DFT results

Cu2In2SiS6 (space group Cc) by DD-r2SCANH with spin-orbit coupling -> excess of the smallest direct bandgap over the fundamental bandgap at the DD-r2SCANH level 0.00 eV
Li4Bi2O5 (space group P-1) by DD-r2SCANH with spin-orbit coupling -> excess of the smallest direct bandgap over the fundamental bandgap at the DD-r2SCANH level 0.04 eV
BaPbMgTeO6 (space group F-43m) by DD-r2SCANH with spin-orbit coupling -> excess of the smallest direct bandgap over the fundamental bandgap at the DD-r2SCANH level 0.06 eV
CaTe2O5 (space group P21/c) by DD-r2SCANH with spin-orbit coupling -> excess of the smallest direct bandgap over the fundamental bandgap at the DD-r2SCANH level 0.11 eV
zincblende gallium nitride by DD-r2SCANH with spin-orbit coupling -> excess of the smallest direct bandgap over the fundamental bandgap at the DD-r2SCANH level 0.00 eV
yttrium fluoride (space group P-3c1) by DD-r2SCANH with spin-orbit coupling -> excess of the smallest direct bandgap over the fundamental bandgap at the DD-r2SCANH level 0.00 eV